With r²SCAN, we obtain for CsKCa2As2 (P4mm) a unit cell volume (6 atoms) of 213.3 Å³.

With GGA-PBEsol, we obtain for Ag5PO4F2 (Amm2, orthorhombic) a unit cell volume of 325.4 Å³, a number of atoms in the cell of 24 and a volume per atom of 13.56 Å³.

With r²SCAN, we obtain for CuBa2KB12Se2 (C222_1, orthorhombic) a unit cell volume (Z = 4) of 985.0 Å³ and a volume per atom of 13.68 Å³.

Calculations on GeSi13 (R3m) with GGA-PBEsol yield a unit cell volume (hexagonal axes) of 848.3 Å³ and a number of formula units Z of 3.

With r²SCAN+rVV10, we obtain for La2CaSbPo2 (P-3m1, trigonal) a unit cell volume of 210.5 Å³ and a number of formula units Z of 1.

Calculations on Pd7CoB4 (Amm2, orthorhombic) with GGA-PBEsol yield a unit cell volume of 267.7 Å³ and a number of formula units Z of 2.

Calculations on marcasite-type RuSb2 (Pnnm) with PET-OMat-S (machine-learned potential) yield a unit cell volume of 130.9 Å³ and a number of formula units Z of 2.

With r²SCAN+rVV10, we obtain for MoSbO5 (C2/c, monoclinic) a unit cell volume of 701.1 Å³ and a number of atoms in the cell of 56.

Calculations on Fe8Co4GaGe3 (P-43m) with r²SCAN yield a unit cell volume (Z = 1) of 185.6 Å³ and a volume per atom of 11.60 Å³.

Calculations on TlNaTeO3 (Iba2, orthorhombic) with r²SCAN+rVV10 yield a unit cell volume of 832.3 Å³ and a number of atoms in the cell of 48.

Calculations on RhPt2Sb (Cmmm, orthorhombic) with r²SCAN yield a unit cell volume (Z = 2) of 131.0 Å³.

Calculations on NiCo4Ge10 (I4/mmm, tetragonal) with GGA-PBE yield a unit cell volume of 466.9 Å³ and a number of formula units Z of 2.

With r²SCAN+SOC, we obtain for ordered GaP0.25Sb0.75 (P3m1, trigonal) a unit cell volume (8 atoms) of 213.0 Å³.

With r²SCAN, we obtain for Al3Au4Cu (I4/mmm, tetragonal) a unit cell volume (16 atoms) of 249.0 Å³.

With r²SCAN, we obtain for TiAgO2F (Pnma, orthorhombic) a unit cell volume of 230.6 Å³, a number of formula units Z of 4 and a volume per atom of 11.53 Å³.

With SevenNet-l3i5 (machine-learned potential), we obtain for CuCoTi6 (I4/mmm, tetragonal) a unit cell volume of 248.5 Å³, a number of formula units Z of 2 and a volume per atom of 15.53 Å³.

With HSE, we obtain for ZrVCN (Pmma) a unit cell volume (8 atoms) of 84.59 Å³.

Calculations on ZnHg2PbTe2S2 (Pmm2, orthorhombic) with rVV10 yield a unit cell volume of 257.3 Å³, a number of atoms in the cell of 8 and a volume per atom of 32.16 Å³.

With r²SCAN, we obtain for Ti3SrBa2O9 (Cmmm, orthorhombic) a unit cell volume of 375.4 Å³ and a number of atoms in the cell of 30.

Calculations on NaKO8I2 (R-3m, rhombohedral) with GGA-PBEsol yield a unit cell volume (hexagonal axes) of 613.0 Å³ and a number of formula units Z of 3.

With optB88-vdW, we obtain for CsCl-type MoTa a unit cell volume of 33.68 Å³ and a number of formula units Z of 1.

Calculations on Fe2CaSe4 (C2/c, monoclinic) with r²SCAN yield a unit cell volume of 745.6 Å³, a number of atoms in the cell of 28 and a volume per atom of 26.63 Å³.

Calculations on L10 AlTi with PET-OMat-S (machine-learned potential) yield a unit cell volume of 32.46 Å³, a number of atoms in the cell of 2 and a volume per atom of 16.23 Å³.

Calculations on Li2I3 (R-3c, rhombohedral) with GGA-PBE yield a unit cell volume (hexagonal axes, Z = 6) of 951.4 Å³ and a volume per atom of 31.71 Å³.

Calculations on ZnMgLi2As2 (P-4m2, tetragonal) with PET-OMAD-S (machine-learned potential) yield a unit cell volume of 109.1 Å³, a number of atoms in the cell of 6 and a volume per atom of 18.18 Å³.

Calculations on zinc-blende InP with PBE+D3(BJ) yield a unit cell volume (Z = 4) of 203.5 Å³.

Calculations on GeAs (P6_3/m, hexagonal) with r²SCAN yield a unit cell volume (Z = 36) of 2758 Å³.

With GGA-PBE, we obtain for LiLuO2 (I41/amd) a unit cell volume of 195.2 Å³ and a number of atoms in the cell of 16.

Calculations on Al2Ba2Br (P6_3/mmc, hexagonal) with r²SCAN+rVV10 yield a unit cell volume (10 atoms) of 338.6 Å³.

Calculations on Ga7Te10 (R32, rhombohedral) with r²SCAN+rVV10 yield a unit cell volume (hexagonal axes, 102 atoms) of 3207 Å³.

Calculations on cubic perovskite PbSnO3 (Pm-3m) with PW91 yield a unit cell volume of 69.66 Å³ and a number of atoms in the cell of 5.

With r²SCAN, we obtain for Ca2Al3GaTe8 (Pm) a unit cell volume of 450.0 Å³, a number of formula units Z of 1 and a volume per atom of 32.14 Å³.